{"formula": "alpha-Zr5Si4", "case": "at 300 K", "xc": "r2SCAN", "frequency below which heat is carried in 100 nm grains (50%) [cm-1]": 78, "frequency below which heat is carried in 100 nm grains (90%) [cm-1]": 115}
{"formula": "rhombohedral NiBiO3", "sg": "R3c", "case": "+2% uniaxial strain along [0001]", "xc": "PBEsol", "energy relative to the unstrained cell [meV/atom]": 1.521, "uniaxial stress, positive in tension [GPa]": 2.470}